DFT results

| compound | symmetry | lab value | method | Cp at room temperature (PBEsol) [J/(mol K)] |
|---|---|---|---|---|
| L12 ScAl3 | Pm-3m | - | PBEsol, quasi-harmonic to first order, at constant pressure | 91.6 |
| MnP-type NiSi | Pnma | heat capacity 10.9 cal/(mol K) (293 K) | PBEsol, quasi-harmonic to first order, at constant pressure | 44.4 |
| InTl5Dy2 | No. 123 | - | PBEsol, quasi-harmonic to first order, at constant pressure, with the electrons' part, if any | 208.0 |
| Hg2Au4MgPr2 | No. 166 | - | PBEsol, quasi-harmonic to first order, at constant pressure, with the electrons' part, if any | 229.5 |
| Ru2ScSi2 | No. 139 | - | PBEsol, quasi-harmonic to first order, at constant pressure, with the electrons' part, if any | 111.5 |
| La2Yb2Sb3 | I213 | - | PBEsol, quasi-harmonic to first order, at constant pressure, with the electrons' part, if any | 179.9 |
| Zn3Cu2Li | No. 164 | - | PBEsol, quasi-harmonic to first order, at constant pressure, with the electrons' part, if any | 144.0 |
| NiScC2 | No. 129 | - | PBEsol, quasi-harmonic to first order, at constant pressure | 76.8 |
| Mg4Zr5Ni6 | Amm2 | - | PBEsol, quasi-harmonic to first order, at constant pressure | 366 |
| epsilon-ZrH2 | No. 139 | heat capacity 31 J/(mol K) (single crystal, 298 K) | PBEsol, quasi-harmonic to first order, at constant pressure | 30.6 |
| Bi5HfLa3 | No. 193 | - | PBEsol, quasi-harmonic to first order, at constant pressure, with the electrons' part, if any | 227.7 |
| CdTb | No. 221 | - | PBEsol, quasi-harmonic to first order, at constant pressure, with the electrons' part, if any | 51.6 |